First-principles data

Calculations on TaNbW2C2 (Pm) with PBEsol yield a cell volume of 77.69 Å³ and a number of formula units Z of 1.